Simulation summary

Calculations on SrLaPt2P2 in P-3m1 with PET-OMAD-S (machine-learned potential) yield a cell volume V (Z = 1) of 126.5 Å³. With AM05, we obtain for KMg4Sb3 in P4/mmm a conventional cell volume of 244.5 Å³, a number of atoms in the cell of 8 and a volume per atom of 30.56 Å³. With PET-MAD-S 1.6 (machine-learned potential), we obtain for CaInF6 in Fm-3m a cell volume (32 atoms) of 639.0 Å³ and a volume per atom of 19.97 Å³. With r²SCAN, we obtain for Y3Ru2Ga9 in Immm a volume of the unit cell (28 atoms) of 493.1 Å³. With PBEsol, we obtain for GaAlNP in R3m a volume of the conventional unit cell (hexagonal axes) of 185.3 Å³ and a number of formula units Z of 3. Calculations on LaAg3Sb2 in P-3m1 with r²SCAN yield a volume of the conventional unit cell (6 atoms) of 143.5 Å³. With SCAN, we obtain for Tl4CdHgSi2Te8 in P-42m a volume of the unit cell of 513.9 Å³, a number of formula units Z of 1 and a volume per atom of 32.12 Å³. With LDA, we obtain for CuAu-ordered silver indium selenide a unit cell volume (Z = 1) of 105.8 Å³. With r2SCAN+rVV10, we obtain for BaAg2TiS4 in I-42m a unit cell volume of 378.4 Å³ and a number of atoms in the cell of 16. Calculations on W3MoRu2 in Cmmm with PET-OMAD-S (machine-learned potential) yield a unit cell volume (12 atoms) of 179.5 Å³. With PET-OMAD-S (machine-learned potential), we obtain for Al3P2As in C222 a volume of the conventional unit cell (Z = 4) of 509.5 Å³. With r²SCAN, we obtain for Hf2VPd in P4/mmm a cell volume (Z = 1) of 72.04 Å³.